Calculated properties

monoclinic K₂Zn₃SnP₄ in Cm, #8; DFT (r2SCAN); me*[010]: 0.11 m_e; effective electron mass at 2° to the c direction: 0.14 m_e; electron eff. mass (2° off the (100) normal): 2.1 m_e
orthorhombic C₁₂H₈N₂O₆S in Pmn2₁, #31; r2SCAN+rVV10; electron effective mass along the c axis: 2.3 m_e; me*[010]: 3.8 m_e
monoclinic NpSnCl₅ in P2₁/m, #11; r2SCAN+rVV10; me*[010]: 0.98 m_e; electron mass parallel to the a-axis: 1.8 m_e
C8H6ClNO in P21/c; r2SCAN+rVV10; effective electron mass at 19° to the c direction: 1.2 m_e; me*[010]: 7.8 m_e; electron eff. mass (19° off the (100) normal): 9.1 m_e
orthorhombic UBrCl₂ in Cmcm, #63; r2SCAN+rVV10; me*[010]: 1.0 m_e; electron mass parallel to the a-axis: 1.1 m_e; electron effective mass along the c axis: 1.4 m_e
rhombohedral LiPuS₂ in R3̄m, #166; DFT (r2SCAN); electron mass m* in the basal (ab) plane: 8.6 m_e
orthorhombic SrMgZn₂F₈ in Cmmm, #65; DFT (r2SCAN); electron effective mass along the c axis: 0.50 m_e; electron mass parallel to the a-axis: 0.53 m_e; me*[010]: 0.59 m_e
monoclinic C₆H₄S₄ in P2₁/c, #14; r2SCAN+rVV10; electron effective mass along a direction 15° from the reciprocal axis c*: 0.81 m_e; effective electron mass at 15° to the a direction: 1.3 m_e; me*[010]: 18 m_e
triclinic BaBiCoO₄ in P1̄, #2; r2SCAN+U; effective electron mass along a direction 5° from [010]: 16 m_e
monoclinic C₁₁H₁₈O₃ in P2₁, #4; r2SCAN+rVV10; me*[010]: 2.5 m_e; electron mass parallel to the a-axis: 3.0 m_e
tetragonal K₂AuH₅ in I4mm, #107; DFT (r2SCAN); electron mass m* in the basal (ab) plane: 0.66 m_e; electron effective mass along the c axis: 1.1 m_e
monoclinic RbLaSiTe₄ in P2₁/m, #11; r2SCAN+rVV10; me*[010]: 0.31 m_e; effective electron mass at 10° to the a direction: 0.64 m_e; electron effective mass along a direction 10° from the reciprocal axis c*: 1.8 m_e
tetragonal NaPdPS₄ in I4/mcm, #140; DFT (r2SCAN); electron mass m* in the basal (ab) plane: 0.94 m_e; electron effective mass along the c axis: 0.31 m_e
triclinic MnVCl₆ in P1, #1; r2SCAN+U+rVV10; effective mass of electrons at an angle of 13° to [011̄]: 3.0 m_e; effective mass of electrons at an angle of 7° to [101]: 9.0 m_e
monoclinic Ba₂CuCr₂F₁₄ in C2/c, #15; r2SCAN+U; me* (⊥ ab): 19 m_e; electron mass parallel to the a-axis: 34 m_e
orthorhombic KBiHg₂F₈ in Pmmm, #47; DFT (r2SCAN); electron mass parallel to the a-axis: 0.74 m_e; electron effective mass along the c axis: 0.75 m_e; me*[010]: 4.5 m_e
orthorhombic Cs₂BaCl₄ in Pbam, #55; r2SCAN+rVV10; electron effective mass along the c axis: 0.49 m_e; electron mass parallel to the a-axis: 0.59 m_e; me*[010]: 0.59 m_e
trigonal MgHfTeO₆ in P3̄1c, #163; DFT (r2SCAN); electron mass m* in the basal (ab) plane: 0.51 m_e; electron effective mass along the c axis: 0.97 m_e
Ti2VCl6 in C2/m; r2SCAN+U+rVV10; me*[010]: 6.6 m_e
monoclinic CsAuSe₂S in C2/c, #15; r2SCAN+rVV10; me* (⊥ ab): 0.34 m_e; me*[010]: 0.55 m_e; electron mass parallel to the a-axis: 0.86 m_e
orthorhombic Cs₂Pd₃USe₆ in Fmmm, #69; r2SCAN+rVV10; electron mass parallel to the a-axis: 0.78 m_e; electron effective mass along the c axis: 1.3 m_e; me*[010]: 11 m_e
rhombohedral CaIn₂SnCl₆ in R3, #146; r2SCAN+rVV10; electron mass m* in the basal (ab) plane: 4.5 m_e; electron effective mass along the c axis: 0.70 m_e
trigonal Cs₃H₂I in P3̄m1, #164; r2SCAN+rVV10; electron mass m* in the basal (ab) plane: 0.60 m_e; electron effective mass along the c axis: 0.43 m_e
tetragonal NaAuC₂ in P4/mmm, #123; DFT (r2SCAN); electron mass m* in the basal (ab) plane: 0.37 m_e; electron effective mass along the c axis: 0.18 m_e
rhombohedral Li₈TcO₆ in R3̄, #148; DFT (r2SCAN); electron mass m* in the basal (ab) plane: 5.6 m_e; electron effective mass along the c axis: 28 m_e
BaNdAgS3 in Cmcm; r2SCAN+rVV10; electron mass parallel to the a-axis: 0.44 m_e; me*[010]: 0.97 m_e; electron effective mass along the c axis: 1.1 m_e
tetragonal K₂NaHTe in P4/mmm, #123; r2SCAN+rVV10; electron mass m* in the basal (ab) plane: 0.41 m_e; electron effective mass along the c axis: 0.50 m_e
monoclinic In₂GeI₈ in C2/m, #12; r2SCAN+rVV10; conduction-band effective mass along the bc-plane normal: 0.31 m_e; me*[010]: 0.40 m_e; electron effective mass along the c axis: 2.8 m_e
orthorhombic KIn₂CrF₆ in Pnnm, #58; r2SCAN+U; me*[010]: 1.1 m_e; electron mass parallel to the a-axis: 1.5 m_e; electron effective mass along the c axis: 1.5 m_e
MgTiSiO5 in P1; DFT (r2SCAN); effective electron mass along a direction 4° from [010]: 2.1 m_e; effective electron mass at 20° to the c direction: 7.0 m_e; electron eff. mass (5° off the (100) normal): 34 m_e
trigonal NaLiTcBr₆ in P3̄1c, #163; r2SCAN+rVV10; electron mass m* in the basal (ab) plane: 6.5 m_e; electron effective mass along the c axis: 12 m_e
monoclinic K₂Cd₂Te₂S in C2/m, #12; r2SCAN+rVV10; me*[010]: 0.20 m_e; electron eff. mass (7° off the (100) normal): 0.24 m_e; effective electron mass at 7° to the c direction: 0.42 m_e